DFT results

Ba4Zr3TiO12 (space group I4mm) by r²SCANh → magnetic moment 0.00 μB per formula unit
MoTeO6 (space group C2/c) by r²SCAN+U → magnetic moment per formula unit 0.00 μB
KUF6 (space group R-3) by PBEsol+SOC (remark: another spin order may be lower) → magnetic moment 0.77 μB/formula unit
Nb2V2S5Te3 (space group Pm) by r²SCAN+D3(BJ) (remark: another spin order may be lower) → magnetic moment per formula unit 3.92 μB